Computed values

Experimentally, SrCl2 (Fm-3m) has a C44 of 9.45 GPa (fluorite, single crystal, 300 K, ultrasonic). fluorite-type SrCl2 (space group Fm-3m) was studied in PBE0, where its elastic constant C33 equals 70.9 GPa, its elastic constant C44 equals 9.4 GPa and its elastic constant C66 equals 9.4 GPa.